DFT results

Q: What does r²SCAN give for Co4 Fe1 Ge1 (C2/m, No. 12)?
A: The unit cell volume is 137.8 Å³, the number of formula units Z is 2 and the volume per atom is 11.48 Å³.

Task: estimate the r²SCAN result for As1 Ce1 O5 Rb1 (C2/c, No. 15).
Answer: unit cell volume (32 atoms) 547.8 Å³

Task: estimate the PET-OMAD-S (machine-learned potential) result for S1 Zn1 (P3₁21, No. 152) (remark: doubtful).
Answer: unit cell volume (6 atoms) 94.76 Å³

Task: estimate the HSE result for Fe1 Hf1 Pt2 (P4/mmm, No. 123).
Answer: unit cell volume 63.12 Å³ and number of formula units Z 1

Q: What does r²SCAN give for Ir1 Ni1 Re1 (Ama2, No. 40)?
A: The unit cell volume (12 atoms) is 157.0 Å³.

Q: What does GGA-PBEsol give for Ag1 Ge3 La2 Si3 (Amm2, No. 38)?
A: The unit cell volume is 377.4 Å³ and the number of atoms in the cell is 18.

Task: estimate the GGA-PBE result for Ba4 Ga5 Li1 Se12 (P4̄2₁c, No. 114).
Answer: unit cell volume (Z = 2) 1265 Å³

Q: What does r²SCAN give for Hf3ZrPd6Ag2 (I4mm)?
A: The unit cell volume is 414.9 Å³, the number of atoms in the cell is 24 and the volume per atom is 17.29 Å³.

Task: estimate the r²SCAN result for NiIr3 (Pmmm).
Answer: unit cell volume 53.56 Å³ and number of formula units Z 1

Task: estimate the BEEF-vdW result for Cd1 Si1 Sr1 (P6₃/mmc, No. 194).
Answer: unit cell volume 163.4 Å³ and number of formula units Z 2

Q: What does r²SCAN give for Hg1 Pb3 S5 Zn1 (R3m, No. 160)?
A: The unit cell volume (hexagonal axes, Z = 3) is 884.3 Å³.

Task: estimate the r²SCAN result for Al3 Ga1 Ta4 Zr4 (Amm2, No. 38).
Answer: unit cell volume 463.6 Å³, number of formula units Z 2 and volume per atom 19.32 Å³

Task: estimate the r²SCAN result for In2 Ir1 Li1 (Fm3̄m, No. 225).
Answer: unit cell volume 272.0 Å³ and number of atoms in the cell 16

Q: What does r²SCAN give for UCu2P2O10 (C2/m)?
A: The unit cell volume is 392.0 Å³, the number of formula units Z is 2 and the volume per atom is 13.07 Å³.

Q: What does r²SCAN give for SrAlSi (P-6m2)?
A: The unit cell volume is 74.61 Å³, the number of formula units Z is 1 and the volume per atom is 24.87 Å³.

Q: What does MS2 give for Bi2 Ca1 (Cmcm, No. 63)?
A: The unit cell volume is 361.9 Å³, the number of formula units Z is 4 and the volume per atom is 30.16 Å³.

Q: What does r²SCAN give for ordered Zn₀.₇₅Cd₀.₂₅ (R3̄m, No. 166)?
A: The unit cell volume (hexagonal axes, 12 atoms) is 197.8 Å³ and the volume per atom is 16.48 Å³.

Task: estimate the DFT-LDA result for B1 Hg2 (P3̄m1, No. 164).
Answer: unit cell volume 102.5 Å³, number of formula units Z 2 and volume per atom 17.09 Å³

Q: What does r²SCAN give for Er1 Pt2 (Fd3̄m, No. 227)?
A: The unit cell volume (Z = 8) is 438.7 Å³.

Task: estimate the BLYP result for α-Sn (Fd-3m).
Answer: unit cell volume 319.7 Å³ and number of atoms in the cell 8

Q: What does PET-OMat-S (machine-learned potential) give for cristobalite-like GeSe₂ (I4̄2d, No. 122)?
A: The unit cell volume (12 atoms) is 359.1 Å³ and the volume per atom is 29.93 Å³.

Q: What does r²SCAN give for diamond cubic Si (Fd-3m)?
A: The unit cell volume is 161.0 Å³ and the number of atoms in the cell is 8.

Task: estimate the GGA-PBEsol result for Sr2HfSnO6 (Fm-3m).
Answer: unit cell volume (40 atoms) 542.4 Å³

Q: What does r²SCAN give for Cd4 S3 Se1 Te2 Zn2 (C2, No. 5)?
A: The unit cell volume is 645.2 Å³ and the number of formula units Z is 2.